## Al5 P3 Se3 [No. 25], T/K = 300
r2SCAN results
lattice thermal conductivity: 16 W/(m K)
monoisotopic lattice thermal conductivity: 17 W/(m K)
lattice thermal conductivity of a polycrystal with 100 nm grains: 8.3 W/(m K)
thermal diffusivity α (lattice only): 10 mm²/s
isochoric heat capacity per unit volume: 1.57 MJ/(m³ K)
Cv-weighted anharmonic phonon linewidth as % of frequency: 0.49

## C₁₃H₁₇Cl₂NO [No. 4]
r2SCAN + spin-orbit coupling results
spin splitting of the valence band: 4 meV
SOC-induced conduction-band spin splitting: 0.00 meV

## intermetallic Rh₃Zn₃Ga [No. 65]
r2SCAN results
average atomic basin volume of rhodium from Bader analysis: 16.8 Å3
average atomic basin volume of zinc from Bader analysis: 12.8 Å3
average atomic basin volume of gallium from Bader analysis: 13.2 Å3

## LiAm(CO3)2 [C2/c]
r2SCAN results
Nv at 300 K: 6.8e+20 per cm³
ΔE to next VB (same spin): 0.00 eV
magnitude of the VBM offset between spin channels: 1.64 eV

## LiTaO3 [P4mm]
r2SCAN results
modulus of elasticity in shear: 77.3 GPa
Young modulus: 199 GPa
negative ratio of transverse to axial strain: 0.29
D_calc: 6.35 g/cm³
K: 154 GPa
A^U: 1.1
measured: LiTaO3 (R3c): Young's modulus = 200 GPa (approximate value), density = 7.428 g/cm³ (stoichiometric composition); LiTaO3 (trigonal, R3c): shear modulus = 92.02 GPa (298 K, Hill average of measured adiabatic single-crystal elastic constants), Poisson's ratio = 0.207 (298 K, Hill average of single-crystal elastic constants), bulk modulus = 126.36 GPa (298 K, Hill average of measured adiabatic single-crystal elastic constants)

## In3GaAlSb5 [Imm2]
r2SCAN+SOC results
calculated lowest direct bandgap: 0.146 eV

## bismuth copper nickel oxide BiCuNiO₄ [No. 74]
r2SCAN+U results
B/G ratio: 2.50
longitudinal sound velocity vL: 5.12 km/s
transverse sound velocity: 2.62 km/s
Debye-averaged speed of sound: 2.93 km/s
TD: 379 K
minimal lattice thermal conductivity (k_min): 1.1 W/(m K)

## silver antimonide AgSb₂ [No. 14]
r2SCAN+rVV10 results
hole band mass in a direction inclined at 11° to [100]: 0.20 m_e
hole effective mass along the b axis: 0.28 m_e
hole effective mass at 11° from the c* axis: 0.68 m_e

## zinc indium aluminum selenide Zn₃InAlSe₆ [No. 146], negative charge carriers (e⁻)
r2SCAN + spin-orbit coupling results
thermopower at 900 K for a doping level of 1e+18 cm⁻³: -428 uV/K
thermopower at 900 K for a doping level of 1e+19 cm⁻³: -237 uV/K
thermopower at 900 K for a doping level of 1e+20 cm⁻³: -96 uV/K

## calcium molybdenum oxide Ca₃MoO₆ [No. 14]
r2SCAN results
net magnetic moment μ: 0.00 Bohr magnetons per atom

## C₈H₆FKO₃ [No. 14]
r2SCAN+rVV10 results
hull distance: 255 meV per atom
cohesive energy: 5.10 eV atom⁻¹
D_calc: 1.74 g/cm³

## silver tantalum vanadium selenide Ag₆TaVSe₈ [No. 115]
r2SCAN+rVV10 results
volume per atom: 28.6 Å³ per atom